monoclinic barium calcium telluride (Ba3CaTe4) [P2/c] was studied in r2SCAN+rVV10, where its principal component of the electric field gradient at the calcium site equals -0.23 ×10²¹ V/m², its Ca quadrupolar asymmetry parameter η_Q equals 0.16, its size of the Ca NMR quadrupolar coupling C_Q equals 0.231 MHz and its highest Ca NQR frequency equals 0.049 MHz. Within hybrid DFT (HSE06), monoclinic F2MnS6 [C2/m] is found to have a theoretical 1L band gap of 2.80 eV.